As measured, Ti (P63/mmc) has a = 2.95, c = 4.69 Å (hcp, 298 K). r2SCAN predicts that α-titanium has a c-axis lattice parameter of 4.637 Å.
r2SCAN+rVV10 gives Ga5B3N7P in P3m1, #156 (remark: doubtful) a c-axis lattice parameter of 22.82 Å.
PBEsol gives neptunium tetrabromide in I4_1/amd, #141 (+2.25% isotropic strain within the (100) plane) a c-axis lattice parameter of 8.092 Å, a ρ of 5.974 g/cm³, a mean nearest-neighbor separation of 2.780 Å, a shortest Np–X distance (X in the first shell) of 2.761 Å, a maximum first-shell bond length around neptunium of 3.046 Å and a strain component in the direction normal to (100) of -0.521 %.